Within r2SCAN + SOC, holes in Ba₂LaSbO₆ (R3̄, no. 148) is found to have a peak relaxation-time-normalized power factor at 300 K of 23 ×10¹⁰ W/(m K² s), a peak relaxation-time-normalized power factor at 600 K of 27 ×10¹⁰ W/(m K² s) and a peak relaxation-time-normalized power factor at 900 K of 31 ×10¹⁰ W/(m K² s).
Within HSE06 + SOC, holes in Mg₂HgZnS₄ (I4̄2m, no. 121) is found to have a peak τ-scaled power factor σS²/τ at 300 K under the constraint abs(S) ≥ 100 μV K⁻¹ of 20 ×10¹⁰ W/(m K² s).
N-type carriers in Sn₄GeTe₅ (I4, no. 79) was studied in HSE06 + SOC, where its peak τ-scaled power factor σS²/τ at 300 K under the constraint abs(S) ≥ 100 μV K⁻¹ equals 8.0 ×10¹⁰ W/(m K² s) and its peak τ-scaled power factor σS²/τ at 600 K under the constraint abs(S) ≥ 100 μV K⁻¹ equals 76 ×10¹⁰ W/(m K² s).
Holes in Sr(NO3)2 (Pa-3) was studied in r2SCAN + SOC (remark: The holes are so heavy that they may hop rather than move in bands, which the calculation assumes), where its peak relaxation-time-normalized power factor at 300 K equals 8.6 ×10¹⁰ W/(m K² s), its peak relaxation-time-normalized power factor at 600 K equals 7.7 ×10¹⁰ W/(m K² s) and its peak relaxation-time-normalized power factor at 900 K equals 7.1 ×10¹⁰ W/(m K² s).
Holes in GaAlAsP (R3m, no. 160) was studied in r2SCAN + SOC, where its peak relaxation-time-normalized power factor at 300 K equals 12 ×10¹⁰ W/(m K² s), its peak relaxation-time-normalized power factor at 600 K equals 39 ×10¹⁰ W/(m K² s) and its peak relaxation-time-normalized power factor at 900 K equals 72 ×10¹⁰ W/(m K² s).
Electrons in PdV2O6 (C2/c) was studied in HSE06 + SOC, where its peak relaxation-time-normalized power factor at 300 K equals 4.7 ×10¹⁰ W/(m K² s), its peak relaxation-time-normalized power factor at 600 K equals 9.6 ×10¹⁰ W/(m K² s) and its peak relaxation-time-normalized power factor at 900 K equals 12 ×10¹⁰ W/(m K² s).
Within r2SCAN + SOC, n-type carriers in ThNI (P4/nmm, no. 129) is found to have a peak relaxation-time-normalized power factor at 300 K of 5.4 ×10¹⁰ W/(m K² s), a peak relaxation-time-normalized power factor at 600 K of 11 ×10¹⁰ W/(m K² s) and a peak relaxation-time-normalized power factor at 900 K of 19 ×10¹⁰ W/(m K² s).
Within HSE06 + SOC, n-type carriers in palmierite-type Sr₃V₂O₈ is found to have a peak relaxation-time-normalized power factor at 300 K of 15 ×10¹⁰ W/(m K² s), a peak relaxation-time-normalized power factor at 600 K of 22 ×10¹⁰ W/(m K² s) and a peak relaxation-time-normalized power factor at 900 K of 23 ×10¹⁰ W/(m K² s).
Electrons in GaAs (P42/mnm) was studied in r2SCAN + SOC (remark: The undoped crystal's own electrons and holes change the coefficient by 10 μV/K or more up to 10¹⁸ per cm³ at 900 K, and the second set's often at heavier doping and lower temperature too. Those values hang on the gap, and on giving electrons and holes the same relaxation time. r2SCAN usually makes a gap too narrow. HSE06 gives these bands a gap of 1.24 eV), where its peak relaxation-time-normalized power factor at 300 K equals 11 ×10¹⁰ W/(m K² s), its peak relaxation-time-normalized power factor at 600 K equals 39 ×10¹⁰ W/(m K² s) and its peak relaxation-time-normalized power factor at 900 K equals 78 ×10¹⁰ W/(m K² s).
Within r2SCAN + SOC, holes in SnIrS (P2₁/c, no. 14) (remark: The undoped crystal's own electrons and holes change the coefficient by 10 μV/K or more up to 10¹⁹ per cm³ at 600 K and up to 10¹⁹ at 900 K, and the second set's often at heavier doping and lower temperature too. Those values hang on the gap, and on giving electrons and holes the same relaxation time. r2SCAN usually makes a gap too narrow. HSE06 gives these bands a gap of 0.70 eV) is found to have a peak relaxation-time-normalized power factor at 300 K of 3.5 ×10¹⁰ W/(m K² s), a peak relaxation-time-normalized power factor at 600 K of 11 ×10¹⁰ W/(m K² s) and a peak relaxation-time-normalized power factor at 900 K of 20 ×10¹⁰ W/(m K² s).
Within r2SCAN + SOC, holes in Ga₂TeSe₄ (I4/m, no. 87) is found to have a peak τ-scaled power factor σS²/τ at 300 K under the constraint abs(S) ≥ 100 μV K⁻¹ of 9.5 ×10¹⁰ W/(m K² s).
Within HSE06 + SOC, holes in Sr₄SnTe₅ (I4/mmm, no. 139) is found to have a peak relaxation-time-normalized power factor at 300 K of 22 ×10¹⁰ W/(m K² s), a peak relaxation-time-normalized power factor at 600 K of 34 ×10¹⁰ W/(m K² s) and a peak relaxation-time-normalized power factor at 900 K of 44 ×10¹⁰ W/(m K² s).
Holes in Sr3Ga2P4 (C2/c) was studied in r2SCAN + SOC, where its peak relaxation-time-normalized power factor at 300 K equals 3.2 ×10¹⁰ W/(m K² s), its peak relaxation-time-normalized power factor at 600 K equals 8.5 ×10¹⁰ W/(m K² s) and its peak relaxation-time-normalized power factor at 900 K equals 16 ×10¹⁰ W/(m K² s).
Within HSE06 + SOC, n-type carriers in Ba₂MgP₂ (Ibam, no. 72) is found to have a peak relaxation-time-normalized power factor at 300 K of 6.0 ×10¹⁰ W/(m K² s), a peak relaxation-time-normalized power factor at 600 K of 20 ×10¹⁰ W/(m K² s) and a peak relaxation-time-normalized power factor at 900 K of 37 ×10¹⁰ W/(m K² s).
Within r2SCAN + SOC, n-type carriers in SnGe₃Te₄ (R3m, no. 160) (remark: The undoped crystal's own electrons and holes change the coefficient by 10 μV/K or more up to 10¹⁸ per cm³ at 300 K, up to 10¹⁹ at 600 K and up to 10²⁰ at 900 K, and the second set's often at heavier doping and lower temperature too. Those values, of which some even have their sign reversed, hang on the gap, and on giving electrons and holes the same relaxation time. r2SCAN usually makes a gap too narrow. HSE06 gives these bands a gap of 0.17 eV) is found to have a peak τ-scaled power factor σS²/τ at 300 K under the constraint abs(S) ≥ 100 μV K⁻¹ of 5.9 ×10¹⁰ W/(m K² s).
Within HSE06 + SOC, n-type carriers in hexagonal BaTiS₃ (P6₃/mmc, no. 194) is found to have a peak τ-scaled power factor σS²/τ at 300 K under the constraint abs(S) ≥ 100 μV K⁻¹ of 1.6 ×10¹⁰ W/(m K² s) and a peak τ-scaled power factor σS²/τ at 600 K under the constraint abs(S) ≥ 100 μV K⁻¹ of 8.2 ×10¹⁰ W/(m K² s).
N-type carriers in Lu₂ZrO₅ (Cmcm, no. 63) was studied in HSE06 + SOC, where its peak relaxation-time-normalized power factor at 300 K equals 3.1 ×10¹⁰ W/(m K² s), its peak relaxation-time-normalized power factor at 600 K equals 11 ×10¹⁰ W/(m K² s) and its peak relaxation-time-normalized power factor at 900 K equals 22 ×10¹⁰ W/(m K² s).
Holes in Cu₂CdSnTe₄ (I4̄2m, no. 121) was studied in r2SCAN + SOC (remark: The undoped crystal's own electrons and holes change the coefficient by 10 μV/K or more up to 10¹⁹ per cm³ at 300 K, up to 10²⁰ at 600 K and up to 10²⁰ at 900 K, and the second set's often at heavier doping and lower temperature too. Those values, of which some even have their sign reversed, hang on the gap, and on giving electrons and holes the same relaxation time. r2SCAN usually makes a gap too narrow. HSE06 gives these bands a gap of 0.51 eV), where its peak τ-scaled power factor σS²/τ at 600 K under the constraint abs(S) ≥ 100 μV K⁻¹ equals 15 ×10¹⁰ W/(m K² s) and its peak τ-scaled power factor σS²/τ at 900 K under the constraint abs(S) ≥ 100 μV K⁻¹ equals 35 ×10¹⁰ W/(m K² s).
Within r2SCAN + SOC, n-type carriers in Bi₂Ge₂S₅ (P3̄m1, no. 164) (remark: The undoped crystal's own electrons and holes change the coefficient by 10 μV/K or more up to 10¹⁹ per cm³ at 600 K and up to 10²⁰ at 900 K, and the second set's often at heavier doping and lower temperature too. Those values, of which some even have their sign reversed, hang on the gap, and on giving electrons and holes the same relaxation time. r2SCAN usually makes a gap too narrow. HSE06 gives these bands a gap of 0.62 eV) is found to have a peak τ-scaled power factor σS²/τ at 600 K under the constraint abs(S) ≥ 100 μV K⁻¹ of 7.8 ×10¹⁰ W/(m K² s).
Within HSE06 + SOC, holes in γ-TeO₂ is found to have a peak relaxation-time-normalized power factor at 300 K of 11 ×10¹⁰ W/(m K² s), a peak relaxation-time-normalized power factor at 600 K of 24 ×10¹⁰ W/(m K² s) and a peak relaxation-time-normalized power factor at 900 K of 33 ×10¹⁰ W/(m K² s).
Within r2SCAN + SOC, n-type carriers in RbZn(HSeO₃)₂Br (P2/c, no. 13) is found to have a peak τ-scaled power factor σS²/τ at 300 K under the constraint abs(S) ≥ 100 μV K⁻¹ of 4.9 ×10¹⁰ W/(m K² s).
Holes in α-Y₂Si₂O₇ was studied in HSE06 + SOC (remark: The holes are so heavy that they may hop rather than move in bands, which the calculation assumes), where its peak relaxation-time-normalized power factor at 300 K equals 2.0 ×10¹⁰ W/(m K² s), its peak relaxation-time-normalized power factor at 600 K equals 2.6 ×10¹⁰ W/(m K² s) and its peak relaxation-time-normalized power factor at 900 K equals 3.1 ×10¹⁰ W/(m K² s).
Within r2SCAN + SOC, holes in KCuO (I4/mmm, no. 139) (remark: The undoped crystal's own electrons and holes change the coefficient by 10 μV/K or more up to 10¹⁸ per cm³ at 900 K, and the second set's often at heavier doping and lower temperature too. Those values hang on the gap, and on giving electrons and holes the same relaxation time. r2SCAN usually makes a gap too narrow; The holes are so heavy that they may hop rather than move in bands, which the calculation assumes) is found to have a peak relaxation-time-normalized power factor at 300 K of 5.9 ×10¹⁰ W/(m K² s), a peak relaxation-time-normalized power factor at 600 K of 5.7 ×10¹⁰ W/(m K² s) and a peak relaxation-time-normalized power factor at 900 K of 5.8 ×10¹⁰ W/(m K² s).
Holes in InGa₂F₉ (P321, no. 150) was studied in r2SCAN + SOC (remark: The holes are so heavy that they may hop rather than move in bands, which the calculation assumes), where its peak relaxation-time-normalized power factor at 300 K equals 12 ×10¹⁰ W/(m K² s), its peak relaxation-time-normalized power factor at 600 K equals 12 ×10¹⁰ W/(m K² s) and its peak relaxation-time-normalized power factor at 900 K equals 11 ×10¹⁰ W/(m K² s).